Calculated properties

Ba2FeMoO6 (R-3m)
functional: r²SCAN
formation enthalpy: -2.5 eV atom⁻¹

tetragonal Ga2MgSe4 (I-42m)
functional: r2SCAN+rVV10
ρ_calc: 4.58 g cm⁻³
ΔE vs. competing phases: 17 meV atom⁻¹
E_coh: 3.58 eV atom⁻¹

monoclinic PbSnSr (C2/m)
functional: r²SCAN
net magnetic moment μ: 0.0 μ_B/atom

L11 PtCu (R-3m), +3% biaxial strain in the (0001) plane
functional: GGA-PBEsol
Fermi-surface average of vF: 6.262 10⁵ m/s
direction-averaged ωp: 6.536 eV
ωp (basal plane): 7.334 eV
unscreened plasma frequency along c: 4.538 eV
direction-averaged ρλ: 8.678 10⁻¹⁶ Ω m²
(ρλ)_ab: 6.890 10⁻¹⁶ Ω m²

trigonal Hg2MoSe2 (P3m1)
functional: HSEsol
net magnetic moment μ: 0.0 μ_B/atom

AlSiCN (R3m)
functional: r²SCAN
average volume per atom: 10 Å³/atom

hexagonal Al2Hf3IrZr3 (P-62m)
functional: PET-MAD, quasi-harmonic to first order, on a structure that the potential relaxed and DFT didn't
orientationally averaged coefficient of linear thermal expansion α at room temperature from a machine-learned interatomic potential: 6.1 ppm/°C
average linear CTE (300–1000 K, MLIP): 6.3 ppm/°C
αa(300 K) from a machine-learned interatomic potential: 1.7 ppm/°C
coefficient of thermal expansion in the b direction at room temperature calculated with a machine learning interatomic potential: 1.7 ppm/°C

Li7N2F (P63mc)
functional: r²SCAN
ρ_calc: 1.63 g cm⁻³
E_coh: 3.04 eV atom⁻¹

PdAuCu6 (Fm-3m)
functional: PET-OMAD-S (machine-learned potential)
formation enthalpy: -0.1 eV atom⁻¹

hexagonal AlC2Hf2NV2 (P6_3/mmc)
functional: r2SCAN, from the Fermi surface
average plasma frequency: 1.29 eV

cubic HgO4Sc2 (Fd-3m)
functional: a calculation of effective masses (r2SCAN on HSE06's structure, without spin-orbit coupling)
smallest principal effective mass of holes: 1.51 mₑ
hole effective mass in the heaviest direction: 1.51 mₑ
separation ΔE between the top valence band and the next lower band at the hole band edge: 0.00 eV
minimum CB to CB+1 separation ΔE_min around the CBM: 2.19 eV
minimum splitting between the top two valence bands near the VBM: 0.00 eV
splitting between the spin-up and spin-down conduction band minima: 0.00 eV

AgAlCl4 (I-4)
functional: HSE06
calculated bandgap energy: 5.2 eV